## ZrNbMo2Ge2 [Pmn21]
PET-MAD-S 1.6 (machine-learned potential) results
cell volume (12 atoms): 202.1 Å³

## C14 YOs2 [P63/mmc]
BLYP results
cell volume: 226.3 Å³
number of formula units Z: 4

## V2CAs MAX phase
DFT (r2SCAN) results
cell volume: 94.16 Å³
number of atoms in the cell: 8

## Mo2SSe3 [P21/m]
PBE+D3(BJ) results
cell volume: 229.4 Å³
number of formula units Z: 2
volume per atom: 19.12 Å³